Calculated properties

| crystal | symmetry | method | result |
|---|---|---|---|
| PbBiSbO6 | P312 | r2SCAN+rVV10 | cell volume V 127.1 Å³; number of atoms in the cell 9 |
| Mg3Cu4Sn intermetallic | I4/mmm | PET-OMat-S (machine-learned potential) | unit cell volume (Z = 2) 253.7 Å³; volume per atom 15.86 Å³ |
| Ta4CoCu intermetallic | P4/mcc | r²SCAN | conventional cell volume 187.9 Å³; number of atoms in the cell 12 |
| Ni3AuPb6 intermetallic | C2/m | r²SCAN | unit-cell volume 450.9 Å³; number of atoms in the cell 20 |
| Ru2CuAl3 intermetallic | P4/nmm | r²SCAN | cell volume (Z = 2) 157.4 Å³ |
| MAX-phase V2GaC | - | r²SCAN | conventional cell volume (Z = 2) 94.16 Å³ |
| platinum titanium oxide PtTi9O20 | P2_12_12 | r²SCAN | volume of the conventional unit cell (60 atoms) 617.4 Å³ |
| Pb5CdSe3Te3 | P3m1 | PET-MAD-S 1.6 (machine-learned potential) | volume of the unit cell (Z = 1) 372.2 Å³ |
| sodium bismuth indium sulfide Na4Bi3InS8 | R-3m | r²SCAN | unit cell volume (hexagonal axes) 1115 Å³; number of formula units Z 3 |
| hafnium tantalum oxide HfTaO4 | P4/mmm | SevenNet-l3i5 (machine-learned potential) | cell volume V 64.83 Å³; number of formula units Z 1 |
| Pd3Au2NiSn2 intermetallic | Pmm2 | SevenNet-0 (machine-learned potential) | conventional cell volume 135.0 Å³; number of formula units Z 1; volume per atom 16.88 Å³ |
| Sc5Ir6Sn intermetallic | Immm | r²SCAN | conventional cell volume 398.6 Å³; number of formula units Z 2; volume per atom 16.61 Å³ |
| thallium gold sulfide TlAuS2 | P42_12 | HSE | unit cell volume 210.7 Å³; number of atoms in the cell 8; volume per atom 26.34 Å³ |
| palladium monosilicide (PdSi) | P4/nmm | MS1 | conventional cell volume (Z = 2) 55.93 Å³; volume per atom 13.98 Å³ |
| strontium zirconium oxide Sr2Zr7O16 | P-1 | r²SCAN | unit cell volume (25 atoms) 317.2 Å³ |
| Al2B3N4P | Imm2 | r²SCAN | conventional cell volume 175.7 Å³; number of atoms in the cell 20 |